Task: estimate the r²SCAN result for Fe<sub>6</sub>PtRh (P4/mmm).
Answer: E<sub>form</sub> -0.16 eV/atom

Q: What does r²SCAN give for Co<sub>3</sub>GaGe<sub>2</sub> (P6/mmm)?
A: The E<sub>form</sub> is -0.12 eV/atom.

Task: estimate the r2SCAN+rVV10 result for NaAgPo (P4/nmm).
Answer: E<sub>form</sub> -0.49 eV/atom

Q: What does r2SCAN+rVV10 give for HfSn2GeO8 (Cmmm)?
A: The E<sub>form</sub> is -2.35 eV/atom.

Task: estimate the r2SCAN+U result for Li5Ti2V5O12 (P1).
Answer: E<sub>form</sub> -2.58 eV/atom

Q: What does r²SCAN give for FeO<sub>2</sub> (P4<sub>2</sub>/mnm)?
A: The E<sub>form</sub> is -1.42 eV/atom.

Task: estimate the r²SCAN result for Bi<sub>3</sub>Sc<sub>6</sub>Sr (P4mm).
Answer: E<sub>form</sub> -0.48 eV/atom

Q: What does PBEsol give for La<sub>4</sub>Si<sub>3</sub> (I-43d)?
A: The E<sub>form</sub> is -0.65 eV/atom.

Q: What does PBEsol give for Hf<sub>11</sub>N<sub>12</sub> (P-3m1)?
A: The E<sub>form</sub> is -1.78 eV/atom.

Task: estimate the HSE06 result for Cu<sub>2</sub>MnSe<sub>3</sub>SnTe (Cm).
Answer: E<sub>form</sub> -0.51 eV/atom

Task: estimate the r2SCAN+rVV10 result for C<sub>14</sub>H<sub>14</sub>FNO<sub>2</sub> (P-1).
Answer: E<sub>form</sub> -0.25 eV/atom

Task: estimate the r²SCAN result for BaCuP (Pnma).
Answer: E<sub>form</sub> -0.81 eV/atom

Task: estimate the r²SCAN result for Ge<sub>2</sub>IrSc<sub>6</sub> (P-62m).
Answer: E<sub>form</sub> -0.80 eV/atom

Q: What does r²SCAN give for BaLaNbO5 (P-1)?
A: The E<sub>form</sub> is -3.33 eV/atom.

Q: What does r2SCAN+rVV10 give for BrO<sub>6</sub>P<sub>2</sub>Pm (P4<sub>3</sub>2<sub>1</sub>2)?
A: The E<sub>form</sub> is -2.65 eV/atom.

Task: estimate the r²SCAN result for Ac<sub>2</sub>NdO<sub>6</sub>Rb<sub>3</sub> (C2/m).
Answer: E<sub>form</sub> -2.76 eV/atom

Task: estimate the r²SCAN result for CPd<sub>2</sub> (Amm2).
Answer: E<sub>form</sub> 0.60 eV/atom

Task: estimate the r²SCAN result for AlAuCu<sub>2</sub> (Pmmm).
Answer: E<sub>form</sub> -0.19 eV/atom

Q: What does r2SCAN+rVV10 give for H<sub>7</sub>NaO<sub>16</sub>S<sub>4</sub> (P1)?
A: The E<sub>form</sub> is -1.34 eV/atom.

Task: estimate the r²SCAN result for příbramite (CuSbSe2) (Pnma).
Answer: E<sub>form</sub> -0.25 eV/atom
When it is measured, the formation enthalpy is -98.5 kJ/mol (298 K, EMF).

Task: estimate the r²SCAN result for Mg3Pd4In2 (P-3m1).
Answer: E<sub>form</sub> -0.63 eV/atom

Task: estimate the r²SCAN result for CuKO (I4/mmm).
Answer: E<sub>form</sub> -1.09 eV/atom

Task: estimate the PBEsol+D3 result for K2Na2PoTe (P4mm) (1 + 1 superlattice).
Answer: E<sub>form</sub> -0.99 eV/atom

Q: What does LDA give for Ag6Mo10O33 (P-1) (remark: it relaxed far from the starting structure)?
A: The E<sub>form</sub> is -1.83 eV/atom.

Task: estimate the PBEsol result for OSeTh (P4/nmm).
Answer: E<sub>form</sub> -2.97 eV/atom

Q: What does HSE06 give for Li<sub>4</sub>N<sub>2</sub>Ni (Immm) (remark: not the ground state)?
A: The E<sub>form</sub> is -0.40 eV/atom.

Task: estimate the r²SCAN result for CaMg<sub>2</sub>Sn<sub>2</sub>Zn<sub>2</sub> (R-3m).
Answer: E<sub>form</sub> -0.28 eV/atom

Q: What does r2SCAN+rVV10 give for Cl<sub>2</sub>MoO<sub>2</sub> (Pmm2)?
A: The E<sub>form</sub> is -1.62 eV/atom.
Experimentally, Cl2MoO2 (phase not stated) has a formation enthalpy of -171.4 kcal/mol (298 K).

Task: estimate the r²SCAN result for RhIrIn4 (P4/mmm).
Answer: E<sub>form</sub> -0.33 eV/atom

Q: What does r2SCAN+rVV10 give for AgCl<sub>5</sub>Cs<sub>2</sub>Ge (Cmc2<sub>1</sub>)?
A: The E<sub>form</sub> is -1.50 eV/atom.

Task: estimate the r2SCAN+rVV10 result for Br<sub>6</sub>Ca<sub>2</sub>NaTl (R3).
Answer: E<sub>form</sub> -1.91 eV/atom

Q: What does r²SCAN give for Tm5Mg2S8 (Immm)?
A: The E<sub>form</sub> is -2.13 eV/atom.